{"formula": "TlTh2La2Sb3", "sg": "#123", "xc": "r2SCAN+rVV10", "density [g/cm³]": 8.17, "cohesive energy [eV/atom]": 5.05, "states at Fermi level [per eV per atom]": 0.365}
{"formula": "KBeH3", "sg": "Pm-3m", "xc": "r2SCAN", "density [g/cm³]": 1.83, "cohesive energy [eV/atom]": 2.37}
{"formula": "V3H", "sg": "C2/m", "xc": "r2SCAN", "density [g/cm³]": 6.01, "energy above competing phases [meV/atom]": 40, "cohesive energy [eV/atom]": 4.19, "states at Fermi level [per eV per atom]": 1.01}
{"formula": "ScTlTe2", "sg": "#166", "xc": "r2SCAN+rVV10", "density [g/cm³]": 6.73, "energy above competing phases [meV/atom]": -50, "cohesive energy [eV/atom]": 3.97}
{"formula": "Pd2Ir13Zr2Hf3", "sg": "#123", "xc": "r2SCAN", "density [g/cm³]": 18.44, "energy above competing phases [meV/atom]": 16, "cohesive energy [eV/atom]": 7.38, "states at Fermi level [per eV per atom]": 0.58}
{"formula": "Sn3P2O8", "sg": "#14", "xc": "r2SCAN+rVV10", "density [g/cm³]": 4.48, "energy above competing phases [meV/atom]": 43, "cohesive energy [eV/atom]": 5.08, "experiment": "Sn3P2O8 (amorphous): density 3.823 g/cm³ (290 K)"}
{"formula": "TlPtTa", "sg": "#216", "xc": "r2SCAN", "density [g/cm³]": 15.61, "energy above competing phases [meV/atom]": 318, "cohesive energy [eV/atom]": 5.38}
{"formula": "Cr2Gd2C3", "sg": "#12", "xc": "r2SCAN", "density [g/cm³]": 7.83, "cohesive energy [eV/atom]": 5.69, "states at Fermi level [per eV per atom]": 0.43}
{"formula": "Bi3Ni2TaO9", "sg": "P212121", "xc": "r2SCAN+U", "density [g/cm³]": 9.34, "energy above competing phases [meV/atom]": 50}
{"formula": "PtCoV", "sg": "#44", "xc": "r2SCAN", "density [g/cm³]": 12.90, "cohesive energy [eV/atom]": 5.34, "states at Fermi level [per eV per atom]": 0.87}
{"formula": "PbInPt2La2Ge2", "sg": "#71", "xc": "r2SCAN", "density [g/cm³]": 10.06, "energy above competing phases [meV/atom]": 62, "cohesive energy [eV/atom]": 4.91, "states at Fermi level [per eV per atom]": 0.39}
{"formula": "Sr4Sb2O", "sg": "#107", "xc": "r2SCAN", "density [g/cm³]": 4.72, "energy above competing phases [meV/atom]": -72, "cohesive energy [eV/atom]": 3.98}